Simulation summary

Compound	Symmetry	Functional	Remark	Result
Ge2TeSe	No. 6	r²SCAN + SOC	The undoped crystal's own electrons and holes change the coefficient by 10 μV/K or more up to 10¹⁸ per cm³ at 300 K, up to 10¹⁹ at 600 K and up to 10²⁰ at 900 K, and the second set's often at heavier doping and lower temperature too. Those values hang on the gap, and on giving electrons and holes the same relaxation time. r2SCAN usually makes a gap too narrow. HSE06 gives these bands a gap of 0.11 eV	intrinsic S at 300 K 7 μV K⁻¹; intrinsic S at 600 K 41 μV K⁻¹; intrinsic S at 900 K 52 μV K⁻¹
Sb4Te3Se3	No. 8	r²SCAN + SOC	The undoped crystal's own electrons and holes change the coefficient by 10 μV/K or more up to 10¹⁸ per cm³ at 300 K, up to 10¹⁹ at 600 K and up to 10²⁰ at 900 K, and the second set's often at heavier doping and lower temperature too. Those values hang on the gap, and on giving electrons and holes the same relaxation time. r2SCAN usually makes a gap too narrow. HSE06 gives these bands a gap of 0.06 eV	S (undoped, third-best conducting axis, 300 K) 72 μV K⁻¹; S (undoped, third-best conducting axis, 600 K) 166 μV K⁻¹; S (undoped, third-best conducting axis, 900 K) 200 μV K⁻¹
Sb2O5	No. 15	r²SCAN + SOC	The undoped crystal's own electrons and holes change the coefficient by 10 μV/K or more up to 10¹⁸ per cm³ at 900 K, and the second set's often at heavier doping and lower temperature too. Those values hang on the gap, and on giving electrons and holes the same relaxation time. r2SCAN usually makes a gap too narrow. HSE06 gives these bands a gap of 2.34 eV	intrinsic S at 900 K -682 μV K⁻¹
AuK5As2	No. 194	r²SCAN + SOC	The undoped crystal's own electrons and holes change the coefficient by 10 μV/K or more up to 10¹⁸ per cm³ at 600 K and up to 10¹⁹ at 900 K, and the second set's often at heavier doping and lower temperature too. Those values, of which some even have their sign reversed, hang on the gap, and on giving electrons and holes the same relaxation time. r2SCAN usually makes a gap too narrow. HSE06 gives these bands a gap of 1.00 eV	intrinsic S at 600 K -537 μV K⁻¹; intrinsic S at 900 K -378 μV K⁻¹
AgBaP	No. 194	HSE06 + SOC	-	intrinsic S at 600 K 274 μV K⁻¹; intrinsic S at 900 K 194 μV K⁻¹
BaAg2SnS4	I222	r²SCAN + SOC	The undoped crystal's own electrons and holes change the coefficient by 10 μV/K or more up to 10¹⁸ per cm³ at 900 K, and the second set's often at heavier doping and lower temperature too. Those values hang on the gap, and on giving electrons and holes the same relaxation time. r2SCAN usually makes a gap too narrow. HSE06 gives these bands a gap of 1.38 eV	intrinsic Seebeck coefficient along the a axis at 600 K -230 μV K⁻¹; intrinsic Seebeck coefficient along the a axis at 900 K -151 μV K⁻¹; Seebeck tensor component Sbb at 600 K without doping -6 μV K⁻¹; Seebeck tensor component Sbb at 900 K without doping 27 μV K⁻¹; intrinsic c-axis thermopower at 600 K -188 μV K⁻¹; intrinsic c-axis thermopower at 900 K -124 μV K⁻¹
Sn4Li5Na	No. 160	HSE06 + SOC	-	intrinsic S at 300 K -9 μV K⁻¹; intrinsic S at 600 K -16 μV K⁻¹; intrinsic S at 900 K -21 μV K⁻¹
Mg2BaGe2	No. 139	HSE06 + SOC	-	intrinsic S at 300 K 0 μV K⁻¹; intrinsic S at 600 K -4 μV K⁻¹; intrinsic S at 900 K -15 μV K⁻¹
Ba4KSb3O	No. 140	HSE06 + SOC	-	intrinsic S at 900 K -687 μV K⁻¹
AuBa2As	No. 225	r²SCAN + SOC	The undoped crystal's own electrons and holes change the coefficient by 10 μV/K or more up to 10¹⁸ per cm³ at 600 K and up to 10¹⁹ at 900 K, and the second set's often at heavier doping and lower temperature too. Those values hang on the gap, and on giving electrons and holes the same relaxation time. r2SCAN usually makes a gap too narrow. HSE06 gives these bands a gap of 0.86 eV	intrinsic S at 600 K -237 μV K⁻¹; intrinsic S at 900 K -149 μV K⁻¹
AgIO4	No. 88	r²SCAN + SOC	The undoped crystal's own electrons and holes change the coefficient by 10 μV/K or more up to 10¹⁸ per cm³ at 300 K, up to 10²⁰ at 600 K and up to 10²¹ at 900 K, and the second set's often at heavier doping and lower temperature too. Those values, of which some even have their sign reversed, hang on the gap, and on giving electrons and holes the same relaxation time. r2SCAN usually makes a gap too narrow. HSE06 gives these bands a gap of 1.62 eV; The holes are so heavy that they may hop rather than move in bands, which the calculation assumes	intrinsic Seebeck coefficient along the a axis at 300 K -521 μV K⁻¹; intrinsic Seebeck coefficient along the a axis at 600 K -283 μV K⁻¹; intrinsic Seebeck coefficient along the a axis at 900 K -208 μV K⁻¹; intrinsic c-axis thermopower at 300 K -624 μV K⁻¹; intrinsic c-axis thermopower at 600 K -322 μV K⁻¹; intrinsic c-axis thermopower at 900 K -230 μV K⁻¹
MoP4	C2/c	r²SCAN + SOC	The undoped crystal's own electrons and holes change the coefficient by 10 μV/K or more up to 10²⁰ per cm³ at 300 K, up to 10²⁰ at 600 K and up to 10²⁰ at 900 K, and the second set's often at heavier doping and lower temperature too. Those values, of which some even have their sign reversed, hang on the overlap, and on giving electrons and holes the same relaxation time. r2SCAN can close a real gap. HSE06 gives these bands a gap of 0.03 eV	S (undoped, third-best conducting axis, 300 K) -47 μV K⁻¹; S (undoped, third-best conducting axis, 600 K) -75 μV K⁻¹; S (undoped, third-best conducting axis, 900 K) -90 μV K⁻¹